DFT results

formula & space group & case & theory & result \\
\hline
Bi₂SnTi₈ & C2/m, no. 12 & - & DFT-r2SCAN & bandgap calculated with spin–orbit coupling (SOC) 0.00 eV \\
Cu3Sb0.25As0.75S4 & I-42m & random alloy & DFT-HSE06 & bandgap calculated with spin–orbit coupling (SOC) 0.64 eV; theoretical minimum direct band gap 0.75 eV; theoretical band gap bowing parameter 0.05 eV \\
AlAu₆Ba₂Ge & Immm, no. 71 & - & DFT-r2SCAN & bandgap calculated with spin–orbit coupling (SOC) 0.00 eV \\
MoPtRuTa & Pmmm, no. 47 & - & DFT-r2SCAN & bandgap calculated with spin–orbit coupling (SOC) 0.00 eV \\
Fe₅Sb₄ & Imm2, no. 44 & - & DFT-r2SCAN & bandgap calculated with spin–orbit coupling (SOC) 0.00 eV \\
Al3.5B0.5C3 & R-3m & random alloy & DFT-HSE06 & bandgap calculated with spin–orbit coupling (SOC) 2.16 eV \\
Be₈InMg₇S₁₆ & P4̄, no. 81 & - & r2SCANh & bandgap calculated with spin–orbit coupling (SOC) 1.31 eV; density ρ 2.45 g/cm3; energy relative to competing phases 101 meV per atom \\
Ba8SrAu5 & C2/m & - & DFT-r2SCAN & bandgap calculated with spin–orbit coupling (SOC) 0.00 eV \\
ReOF2 & C2/m & - & DFT-HSE06 & bandgap calculated with spin–orbit coupling (SOC) 0.00 eV \\
Al₃AuZr₂ & R3̄m, no. 166 & - & DFT-r2SCAN & bandgap calculated with spin–orbit coupling (SOC) 0.00 eV \\
CuRhTe₄ & P2/m, no. 10 & - & r2SCAN+rVV10 & bandgap calculated with spin–orbit coupling (SOC) 0.00 eV \\
Ag₆AuPt & P4/mmm, no. 123 & - & DFT-r2SCAN & bandgap calculated with spin–orbit coupling (SOC) 0.00 eV \\
GaSb₁₋ₓAsₓ (x = 0.756) & F4̄3m, no. 216 & randomly mixed alloy & DFT-HSE06 & bandgap calculated with spin–orbit coupling (SOC) 0.96 eV; theoretical band gap bowing parameter 1.12 eV \\
GaPt₂ & Pmma, no. 51 & - & DFT-r2SCAN & bandgap calculated with spin–orbit coupling (SOC) 0.00 eV \\
Au₂BaBiSn & I4̄m2, no. 119 & - & r2SCAN+rVV10 & bandgap calculated with spin–orbit coupling (SOC) 0.00 eV \\
B₂Ir₅Mg₂Mo & P4/mbm, no. 127 & - & DFT-r2SCAN & bandgap calculated with spin–orbit coupling (SOC) 0.00 eV \\
AuBe₃Ir₂ & P4/mmm, no. 123 & - & DFT-r2SCAN & bandgap calculated with spin–orbit coupling (SOC) 0.00 eV \\
Sn(O₁₋ₓTeₓ)₂ (x = 0.021) & P4₂/mnm, no. 136 & randomly mixed alloy & DFT-HSE06 & bandgap calculated with spin–orbit coupling (SOC) 1.11 eV \\
AgGeSnTe₃ & P2₁/m, no. 11 & - & DFT-HSE06 & bandgap calculated with spin–orbit coupling (SOC) 0.00 eV \\
CmVS₃ & Pnma, no. 62 & - & DFT-r2SCAN & bandgap calculated with spin–orbit coupling (SOC) 0.28 eV \\
GaPtZn & P4/nmm, no. 129 & - & DFT-r2SCAN & bandgap calculated with spin–orbit coupling (SOC) 0.00 eV \\
Bi₃O₁₆V₄Y & C222, no. 21 & - & DFT-r2SCAN & bandgap calculated with spin–orbit coupling (SOC) 2.84 eV \\
Cl₅CuPdTl & C2/c, no. 15 & - & r2SCAN+U+rVV10 & bandgap calculated with spin–orbit coupling (SOC) 0.00 eV \\
IrLaSc & P4/nmm, no. 129 & - & DFT-r2SCAN & bandgap calculated with spin–orbit coupling (SOC) 0.00 eV \\